Calculated properties

LiTlTeSe3 (Cmcm); r²SCAN+rVV10; convex hull distance ΔE_hull: 29 meV atom⁻¹; E_coh: 2.91 eV atom⁻¹; Fermi-level density of states: 0.14 per eV per atom; unenhanced Sommerfeld coefficient γ: 1.98 mJ/(mol K²); ρ_calc: 6.38 g/cc; E_form (SOC): -0.446 eV atom⁻¹
monoclinic MgZn3Ga (P2_1/m); r2SCAN; convex hull distance ΔE_hull: 70 meV atom⁻¹; E_coh: 1.83 eV atom⁻¹; Fermi-level density of states: 0.22 per eV per atom; unenhanced Sommerfeld coefficient γ: 2.60 mJ/(mol K²); ρ_calc: 5.75 g/cc
tetragonal LaIr4In2Ge4 (I-42m); r2SCAN; convex hull distance ΔE_hull: 0.0 meV atom⁻¹; E_coh: 5.40 eV atom⁻¹; Fermi-level density of states: 0.26 per eV per atom; unenhanced Sommerfeld coefficient γ: 6.8 mJ/(mol K²); ρ_calc: 11.24 g/cc; E_form (SOC): -0.587 eV atom⁻¹
tetragonal Mg5Ag3 (I4/mcm); r2SCAN; convex hull distance ΔE_hull: 18 meV atom⁻¹; E_coh: 2.30 eV atom⁻¹; Fermi-level density of states: 0.17 per eV per atom; unenhanced Sommerfeld coefficient γ: 3.28 mJ/(mol K²); ρ_calc: 4.78 g/cc
hexagonal La3NiRh2Sn3 (P-62m); r2SCAN; convex hull distance ΔE_hull: 0.0 meV atom⁻¹; E_coh: 4.97 eV atom⁻¹; Fermi-level density of states: 0.51 per eV per atom; unenhanced Sommerfeld coefficient γ: 10.80 mJ/(mol K²); ρ_calc: 8.45 g/cc; E_form (SOC): -0.848 eV atom⁻¹
orthorhombic W2Mo3Si3 (Ibam); r2SCAN; convex hull distance ΔE_hull: 18 meV atom⁻¹; E_coh: 6.16 eV atom⁻¹; Fermi-level density of states: 0.47 per eV per atom; unenhanced Sommerfeld coefficient γ: 8.88 mJ/(mol K²); ρ_calc: 10.79 g/cc; E_form (SOC): -0.293 eV atom⁻¹
tetragonal Ti4Nb3Al9 (P4/mmm); r2SCAN; convex hull distance ΔE_hull: 47 meV atom⁻¹; E_coh: 4.80 eV atom⁻¹; Fermi-level density of states: 0.60 per eV per atom; unenhanced Sommerfeld coefficient γ: 22.7 mJ/(mol K²); ρ_calc: 4.57 g/cc
Sc6P3SeS2 (C2/m); r2SCAN; convex hull distance ΔE_hull: 9 meV atom⁻¹; E_coh: 5.48 eV atom⁻¹; Fermi-level density of states: 0.37 per eV per atom; unenhanced Sommerfeld coefficient γ: 10.3 mJ/(mol K²); ρ_calc: 3.73 g/cc
delta-Ga (R-3m); r2SCAN; convex hull distance ΔE_hull: 92 meV atom⁻¹; E_coh: 2.75 eV atom⁻¹; Fermi-level density of states: 0.34 per eV per atom; unenhanced Sommerfeld coefficient γ: 0.80 mJ/(mol K²); ρ_calc: 6.37 g/cc [expt.: density = 6.21 g/cm³ (δ, 253.75 K, at the melting point); Ga (Cmce): cohesive energy = 277 kJ/mol, or 2.871 eV per atom (enthalpy of atomization); Ga (phase not stated): Sommerfeld coefficient = 0.6 mJ/(mol K²) (normal state, superconductivity quenched by magnetic field below Tc, low-temperature calorimetry)]
YAuP2 (P4/nmm); r2SCAN; convex hull distance ΔE_hull: 242 meV atom⁻¹; E_coh: 4.35 eV atom⁻¹; Fermi-level density of states: 0.21 per eV per atom; unenhanced Sommerfeld coefficient γ: 2.00 mJ/(mol K²); ρ_calc: 7.66 g/cc; E_form (SOC): -0.777 eV atom⁻¹
Ca6MgAl2 (Immm); r2SCAN; convex hull distance ΔE_hull: 44 meV atom⁻¹; E_coh: 2.51 eV atom⁻¹; Fermi-level density of states: 0.82 per eV per atom; unenhanced Sommerfeld coefficient γ: 17.46 mJ/(mol K²); ρ_calc: 1.74 g/cc
trigonal Ni3Ga2Al (P-3m1); r2SCAN; convex hull distance ΔE_hull: 24 meV atom⁻¹; E_coh: 4.34 eV atom⁻¹; Fermi-level density of states: 0.41 per eV per atom; unenhanced Sommerfeld coefficient γ: 5.82 mJ/(mol K²); ρ_calc: 8.00 g/cc
hexagonal CaRu2Al9 (P6/mmm); r2SCAN; convex hull distance ΔE_hull: 90 meV atom⁻¹; E_coh: 4.35 eV atom⁻¹; Fermi-level density of states: 0.23 per eV per atom; unenhanced Sommerfeld coefficient γ: 6.4 mJ/(mol K²); ρ_calc: 3.94 g/cc
HfZr2IrCu2Al3 (Amm2); r2SCAN; convex hull distance ΔE_hull: 5 meV atom⁻¹; E_coh: 5.48 eV atom⁻¹; Fermi-level density of states: 0.70 per eV per atom; unenhanced Sommerfeld coefficient γ: 14.85 mJ/(mol K²); ρ_calc: 8.40 g/cc; E_form (SOC): -0.658 eV atom⁻¹
orthorhombic MgAg14Al (Amm2); r2SCAN; convex hull distance ΔE_hull: 24 meV atom⁻¹; E_coh: 2.87 eV atom⁻¹; Fermi-level density of states: 0.33 per eV per atom; unenhanced Sommerfeld coefficient γ: 12.5 mJ/(mol K²); ρ_calc: 9.41 g/cc
trigonal Y2Rh3PtIn2 (P3m1); r2SCAN; convex hull distance ΔE_hull: 100 meV atom⁻¹; E_coh: 5.16 eV atom⁻¹; Fermi-level density of states: 0.52 per eV per atom; unenhanced Sommerfeld coefficient γ: 9.76 mJ/(mol K²); ρ_calc: 9.68 g/cc; E_form (SOC): -0.774 eV atom⁻¹